Calculated properties

- RhPt6Au intermetallic (P4/mmm): r2SCAN Rh atomic magnetic moment μ(Rh) 1.25 Bohr magnetons, Au atomic magnetic moment μ(Au) 0.04 Bohr magnetons
- K2U2ZrSe6 (C2/m): r²SCAN+rVV10 U atomic magnetic moment μ(U) 2.51 Bohr magnetons, Zr atomic magnetic moment μ(Zr) 0.25 Bohr magnetons
- Cu3MgNi4O12 (Im-3): r²SCAN+U Ni atomic magnetic moment μ(Ni) 1.00 Bohr magnetons, O atomic magnetic moment μ(O) -0.10 Bohr magnetons
- Br2CeGdSi2 (P3m1): r²SCAN+rVV10 Ce atomic magnetic moment μ(Ce) -0.99 Bohr magnetons, Gd atomic magnetic moment μ(Gd) 7.04 Bohr magnetons
- CoNi6Zn3 (P21/m): r2SCAN Co atomic magnetic moment μ(Co) 1.98 Bohr magnetons
- silver nickel selenide (AgNiSe2) (R-3m): r2SCAN Ni atomic magnetic moment μ(Ni) 0.91 Bohr magnetons
- AsCrNaO (Pmma): r2SCAN Cr atomic magnetic moment μ(Cr) 2.02 Bohr magnetons, As atomic magnetic moment μ(As) -0.27 Bohr magnetons, O atomic magnetic moment μ(O) -0.10 Bohr magnetons
- NaAmGeO4 (Pnma): r2SCAN Am atomic magnetic moment μ(Am) 5.36 Bohr magnetons
- N3NiO9 (Ima2): r²SCAN+U Ni atomic magnetic moment μ(Ni) 1.50 Bohr magnetons
- copper manganese selenide (CuMnSe2) (P-4m2): r2SCAN Cu atomic magnetic moment μ(Cu) -0.21 Bohr magnetons, Mn atomic magnetic moment μ(Mn) 4.06 Bohr magnetons, Se atomic magnetic moment μ(Se) -0.10 Bohr magnetons
- rubidium uranium selenide (RbUSe2) (P6_3/mmc): r²SCAN+rVV10 U atomic magnetic moment μ(U) 2.66 Bohr magnetons, Se atomic magnetic moment μ(Se) -0.04 Bohr magnetons
- Ba6AuN (P-31m): r²SCAN+rVV10 Ba atomic magnetic moment μ(Ba) 0.04 Bohr magnetons, Au atomic magnetic moment μ(Au) 0.06 Bohr magnetons, N atomic magnetic moment μ(N) 0.03 Bohr magnetons